Calculated properties

Formula & Symmetry & Case & Functional & Remark & Result & experiment \\
\hline
YPd14Sb & P4/mmm & - & DFT (r2SCAN) & - & ⟨V_Bader⟩(Y) 12.6 Å^3; ⟨V_Bader⟩(Pd) 15.9 Å^3; ⟨V_Bader⟩(Sb) 16.9 Å^3 & - \\
Ce1 Gd1 S3 & Pnma, #62 & - & r2SCAN shifted to the HSE06 gap & - & static refractive index n(0) 2.61; ion-clamped dielectric constant 6.79; index of refraction at 589 nm 2.64; long-wavelength birefringence 0.113; birefringence (λ = 589 nm) 0.136; direct absorption onset at α = 1 μm⁻¹ 1.68 eV & - \\
Cu1 O3 P1 & Pbcm, #57 & - & hybrid DFT (HSE06) & - & theoretical direct gap Eg^dir 3.37 eV; theoretical E_gap with SO coupling 3.36 eV & - \\
B2 Co2 Eu1 & I4/mmm, #139 & (001) slab & DFT (r2SCAN) & on (001), nearest to B and Eu & r2SCAN final-state (FS) energy of CH4 split into neighbouring adsorbates -0.77 eV & - \\
ordered Ba0.5Sr0.5S & R-3m, #166 & - & r2SCAN+rVV10 & without LO-TO splitting & highest optical phonon frequency at Γ 242 cm^-1 & - \\
Mo3 Pt2 Rh3 & Pmmm, #47 & - & DFT (r2SCAN) & - & density of electronic states at εF 0.78 per eV per atom & - \\
C5 Ta3 Zr2 & I4/mmm, #139 & (001) slab, film 11.3 angstroms in thickness & TASK & - & N(E) within ~0.2 eV of EF 0.263 states/eV per atom & - \\
Ce1 Co1 In5 & P4/mmm, #123 & - & LAK & in its own antiferromagnetic order & magnetization M 0.00 Bohr magnetons per atom & - \\
non-crystalline germanium-selenium-sulfur (5 at.% Ge, 78 at.% Se and 17 at.% S) & - & - & DFT (r2SCAN) & a learned potential made the glass & static dielectric constant 7.339 & - \\
Cs1 Cu2 Lu3 Te6 & C2/m, #12 & - & r2SCAN+rVV10 & - & formation enthalpy -1.20 eV atom⁻¹ & - \\
As4 Ca2 Sr1 Tl2 & C2/m, #12 & - & HISS & - & theoretical smallest direct gap 0.899 eV & - \\
Y5In2Si & Pbam & - & DFT (r2SCAN) & - & average Bader charge of Y 1.40 e; average Bader charge of In -2.25 e; average Bader charge of Si -2.52 e & - \\
Ag1 Cu2 Ni1 Sc4 & R-3m, #166 & - & DFT (r2SCAN) & - & principal EFG component Vzz at the Ni site 1.85 ×10²¹ V/m²; Ni quadrupolar asymmetry parameter ηQ 0.00; absolute value of eQV_zz/h at the nickel nucleus 7.27 MHz; highest NQR transition frequency for Ni 3.63 MHz; principal EFG component Vzz at the Cu site -0.17 ×10²¹ V/m²; Cu quadrupolar asymmetry parameter ηQ 0.00 & - \\
Al2 Ca1 Hf1 O6 & Pbca, #61 & - & DFT (r2SCAN) & - & cell volume per atom 12.4 Å^3/atom & - \\
Cr1 Hf2 Pd9 & P4/mmm, #123 & - & DFT (r2SCAN) & - & per-atom electron population of the occupied Hf(5d) states 2.7; EF-referenced center of mass of the occupied Hf 5d partial DOS -3.29 eV; per-atom electron population of the occupied Cr(3d) states 4.8; EF-referenced center of mass of the occupied Cr 3d partial DOS -1.51 eV; per-atom electron population of the occupied Pd(4d) states 9.3; EF-referenced center of mass of the occupied Pd 4d partial DOS -3.04 eV & - \\
Ca2 Mg1 Pd1 & P4/mmm, #123 & - & DFT (r2SCAN) & - & per-atom electron population of the occupied Pd(4d) states 9.7; EF-referenced center of mass of the occupied Pd 4d partial DOS -2.86 eV & - \\
bismuth copper oxytelluride & P4/nmm, #129 & - & r2SCAN shifted to the HSE06 gap & - & static refractive index n(0) 3.83; ion-clamped dielectric constant 14.7; index of refraction at 589 nm 4.14; long-wavelength birefringence 0.147; birefringence (λ = 589 nm) 0.163; direct absorption onset at α = 1 μm⁻¹ 0.90 eV & - \\
Cu1 Nb2 Zn1 & P4/mmm, #123 & - & DFT (r2SCAN) & - & absolute value of eQV_zz/h at the copper nucleus 16.4 MHz; highest NQR transition frequency for Cu 8.22 MHz; principal EFG component Vzz at the Zn site -3.24 ×10²¹ V/m²; Zn quadrupolar asymmetry parameter ηQ 0.00; absolute value of eQV_zz/h at the zinc nucleus 9.56 MHz; highest NQR transition frequency for Zn 2.87 MHz & - \\
ordered Hf0.5Zr0.5Co2 & F-43m, #216 & - & DFT-LDA & - & N(E) within ~0.2 eV of EF 1.216 states/eV per atom & - \\
Cs1 Mn1 Se3 Sm1 & Cmcm, #63 & (010) slab, terminated by Cs over 2 Se, from the bulk band edges & r2SCAN+rVV10 & 4f levels left out & surface ionization potential (IP) 3.16 eV & - \\
HfTi3N4 & Pm-3m & - & linear response in PBEsol & - & electron-phonon coupling parameter λel-ph 0.75 & - \\
Ho1 Mo1 N2 & Pnma, #62 & - & Boltzmann equation in r2SCAN & without scattering by electrons; metallic, and in good metals electrons carry most of the heat; the lattice part leaves out scattering by electrons, so may be too high & κL,max/κL,min (r2SCAN, 300 K) 2.05; lattice thermal conductivity along the least conductive direction at 300 K (r2SCAN) 16.01 W m⁻¹ K⁻¹; isotropic average of the lattice thermal conductivity tensor at 300 K (Boltzmann transport, r2SCAN meta-GGA) 22.49 W m⁻¹ K⁻¹ & - \\
gallium telluride & C2/m, #12 & - & r2SCAN+rVV10 & - & energy above the convex hull 88 meV/atom; cohesion energy 3.10 eV atom⁻¹; theoretical density 5.10 g cm⁻³; formation energy E_f calculated with spin–orbit coupling (SOC) -0.321 eV atom⁻¹ & GaTe (monoclinic, C2/m): density = 5.44 g/cm³ \\
Mg2 Nb1 Pd3 Sb3 & Cc, #9 & - & DFT (r2SCAN) & - & theoretical direct gap Eg^dir 0.56 eV; theoretical E_gap with SO coupling 0.52 eV & - \\